{"compound": "Sn26.3Si7O66.7 glass", "method": "r2SCAN+rVV10", "remark": "a learned potential made the glass", "phonon entropy at 300 K [k_B per atom]": 2.21, "vibrational zero-point energy [meV atom⁻¹]": 76.2}
{"compound": "Al43.2La2.3O27.3N27.3 glass", "method": "r2SCAN+rVV10", "remark": "a learned potential made the glass", "phonon entropy at 300 K [k_B per atom]": 1.55, "vibrational zero-point energy [meV atom⁻¹]": 91.1}
{"compound": "GeAsTeS glass (atomic ratio Ge:As:Te:S = 12:30:26:32)", "method": "r2SCAN+rVV10", "remark": "a learned potential made the glass", "phonon entropy at 300 K [k_B per atom]": 4.64, "vibrational zero-point energy [meV atom⁻¹]": 30.9}
{"compound": "Al20.8B10Si7.7O61.5 glass", "method": "r2SCAN+rVV10", "remark": "a learned potential made the glass", "phonon entropy at 300 K [k_B per atom]": 1.61, "vibrational zero-point energy [meV atom⁻¹]": 104}
{"compound": "TiCaW glass (atomic ratio Ti:Ca:W = 70:24:6)", "method": "DFT (r2SCAN)", "remark": "a learned potential made the glass; the alloy has partly unmixed", "phonon entropy at 300 K [k_B per atom]": 4.16, "vibrational zero-point energy [meV atom⁻¹]": 30.5}
{"compound": "amorphous Ti47La20Al18Nb15 oxide", "method": "r2SCAN+rVV10", "remark": "a learned potential made the glass", "phonon entropy at 300 K [k_B per atom]": 2.21, "vibrational zero-point energy [meV atom⁻¹]": 73.2}
{"compound": "HfO2 glass", "method": "r2SCAN+rVV10", "remark": "a learned potential made the glass", "phonon entropy at 300 K [k_B per atom]": 2.44, "vibrational zero-point energy [meV atom⁻¹]": 67.5}
{"compound": "In19.9W6Al5.3Si4.3O64.5 glass", "method": "r2SCAN+rVV10", "remark": "a learned potential made the glass", "phonon entropy at 300 K [k_B per atom]": 2.43, "vibrational zero-point energy [meV atom⁻¹]": 73.6}
{"compound": "Zn17.1In15.8Sn8.8O58.3 glass", "method": "r2SCAN+rVV10", "remark": "a learned potential made the glass", "phonon entropy at 300 K [k_B per atom]": 2.68, "vibrational zero-point energy [meV atom⁻¹]": 60.9}
{"compound": "amorphous Ge18Te44Se38", "method": "r2SCAN+rVV10", "remark": "a learned potential made the glass", "phonon entropy at 300 K [k_B per atom]": 5.46, "vibrational zero-point energy [meV atom⁻¹]": 22.9}
{"compound": "SiCOH glass (atomic ratio Si:C:O:H = 58:19:7:16, ρ = 2.457 g/cm³)", "method": "r2SCAN+rVV10", "remark": "a learned potential made the glass", "phonon entropy at 300 K [k_B per atom]": 1.58, "vibrational zero-point energy [meV atom⁻¹]": 105}
{"compound": "amorphous Sb46S54", "method": "r2SCAN+rVV10", "remark": "a learned potential made the glass", "phonon entropy at 300 K [k_B per atom]": 4.64, "vibrational zero-point energy [meV atom⁻¹]": 30.4}
{"compound": "amorphous Zr92Hf8 oxide", "method": "r2SCAN+rVV10", "remark": "a learned potential made the glass", "phonon entropy at 300 K [k_B per atom]": 2.26, "vibrational zero-point energy [meV atom⁻¹]": 68.2}
{"compound": "amorphous Si55Al45 oxide", "method": "r2SCAN+rVV10", "remark": "a learned potential made the glass", "phonon entropy at 300 K [k_B per atom]": 1.66, "vibrational zero-point energy [meV atom⁻¹]": 98.9}
{"compound": "Zr30.8Y3O66.2 glass", "method": "r2SCAN+rVV10", "remark": "a learned potential made the glass", "phonon entropy at 300 K [k_B per atom]": 2.26, "vibrational zero-point energy [meV atom⁻¹]": 67.7}
{"compound": "Hf36.6O43.7N19.7 glass", "method": "r2SCAN+rVV10", "remark": "a learned potential made the glass", "phonon entropy at 300 K [k_B per atom]": 2.50, "vibrational zero-point energy [meV atom⁻¹]": 67.4}
{"compound": "GeSiAsSe glass (atomic ratio Ge:Si:As:Se = 30:12:28:30)", "method": "r2SCAN+rVV10", "remark": "a learned potential made the glass", "phonon entropy at 300 K [k_B per atom]": 4.35, "vibrational zero-point energy [meV atom⁻¹]": 32.1}
{"compound": "Si:H glass (73 at.% Si and 27 at.% H, ρ = 2.288 g/cm³)", "method": "r2SCAN+rVV10", "remark": "a learned potential made the glass", "phonon entropy at 300 K [k_B per atom]": 2.01, "vibrational zero-point energy [meV atom⁻¹]": 100}
{"compound": "AsTeSe glass (atomic ratio As:Te:Se = 37:40:23)", "method": "r2SCAN+rVV10", "remark": "a learned potential made the glass", "phonon entropy at 300 K [k_B per atom]": 5.48, "vibrational zero-point energy [meV atom⁻¹]": 22.2}
{"compound": "SiTe glass", "method": "r2SCAN+rVV10", "remark": "a learned potential made the glass", "phonon entropy at 300 K [k_B per atom]": 4.28, "vibrational zero-point energy [meV atom⁻¹]": 37.9}
{"compound": "CoFeB glass (atomic ratio Co:Fe:B = 54:20:26)", "method": "DFT (r2SCAN)", "remark": "a learned potential made the glass", "phonon entropy at 300 K [k_B per atom]": 2.81, "vibrational zero-point energy [meV atom⁻¹]": 53.1}
{"compound": "CoB glass (atomic ratio Co:B = 83:17)", "method": "DFT (r2SCAN)", "remark": "a learned potential made the glass; some cells are partly ordered", "phonon entropy at 300 K [k_B per atom]": 3.13, "vibrational zero-point energy [meV atom⁻¹]": 46.4}
{"compound": "Si12.5Al10.9B7.8Zn7.8O60.9 glass", "method": "r2SCAN+rVV10", "remark": "a learned potential made the glass", "phonon entropy at 300 K [k_B per atom]": 1.85, "vibrational zero-point energy [meV atom⁻¹]": 98.5}
{"compound": "amorphous W52Ta26Si15P7", "method": "DFT (r2SCAN)", "remark": "a learned potential made the glass", "phonon entropy at 300 K [k_B per atom]": 4.08, "vibrational zero-point energy [meV atom⁻¹]": 33.5}
{"compound": "Si21.4Al14.3O64.3 glass", "method": "r2SCAN+rVV10", "remark": "a learned potential made the glass", "phonon entropy at 300 K [k_B per atom]": 1.70, "vibrational zero-point energy [meV atom⁻¹]": 99.5}
{"compound": "Si18B11.3Ge6O64.8 glass", "method": "r2SCAN+rVV10", "remark": "a learned potential made the glass; the cells have voids", "phonon entropy at 300 K [k_B per atom]": 1.80, "vibrational zero-point energy [meV atom⁻¹]": 108}
{"compound": "amorphous Si51Ca49 oxynitride with 26% N", "method": "r2SCAN+rVV10", "remark": "a learned potential made the glass", "phonon entropy at 300 K [k_B per atom]": 2.00, "vibrational zero-point energy [meV atom⁻¹]": 85.9}
{"compound": "Si29.7Zr3.7O66.7 glass", "method": "r2SCAN+rVV10", "remark": "a learned potential made the glass; the cells have voids", "phonon entropy at 300 K [k_B per atom]": 1.78, "vibrational zero-point energy [meV atom⁻¹]": 101}
{"compound": "SiSbTeSe glass (atomic ratio Si:Sb:Te:Se = 22:12:27:39)", "method": "r2SCAN+rVV10", "remark": "a learned potential made the glass", "phonon entropy at 300 K [k_B per atom]": 4.88, "vibrational zero-point energy [meV atom⁻¹]": 31.1}
{"compound": "amorphous Si13In10As6S71", "method": "r2SCAN+rVV10", "remark": "a learned potential made the glass", "phonon entropy at 300 K [k_B per atom]": 3.70, "vibrational zero-point energy [meV atom⁻¹]": 45.0}
{"compound": "In18.5Ga12.3Sn7.7O61.5 glass", "method": "r2SCAN+rVV10", "remark": "a learned potential made the glass", "phonon entropy at 300 K [k_B per atom]": 2.51, "vibrational zero-point energy [meV atom⁻¹]": 65.4}
{"compound": "amorphous Si62Ca26B12 oxynitride with 41% N", "method": "r2SCAN+rVV10", "remark": "a learned potential made the glass", "phonon entropy at 300 K [k_B per atom]": 1.68, "vibrational zero-point energy [meV atom⁻¹]": 100}